First-principles data

Q: What does DFT (r2SCAN) give for the (100) surface of Ba9In4 (I4/m) (remark: on the Ba side of (100), N next to Ba, H to Ba and In)?
A: The E_ads(dissociated NH3, adjacent fragments, r2SCAN) is -1.86 eV.

Task: estimate the DFT (r2SCAN) result for HfTi3C3N(01-18) surface (No. 160) (remark: on the second side of (01−18), N next to Hf, H to C).
Answer: E_ads(dissociated NH3, adjacent fragments, r2SCAN) -1.01 eV

Q: What does DFT (r2SCAN) give for Ni2ZnSb(110) surface (No. 225) (remark: on (110), N next to Zn, H to Ni and Zn)?
A: The E_ads(dissociated NH3, adjacent fragments, r2SCAN) is 0.09 eV.